Computed values

Calculations on C9H7FeO4 in #2 with r²SCAN+rVV10 yield an energy separation ΔE to the next valence band of 0.46 eV.